First-principles data

Formula & Symmetry & Case & Functional & Remark & Density of states N(E) averaged over approximately E_F ± 0.2 eV [states/eV per atom] \\
\hline
La2Hg6SiGe & Amm2 & on the lattice of La2Zn6SiGe & GGA-PBEsol & - & 0.223 \\
Mg4Ag5Zn(110) surface & P4/mmm, No. 123 & thickness t = 9.2 Å & HSE12 & doubtful & 0.277 \\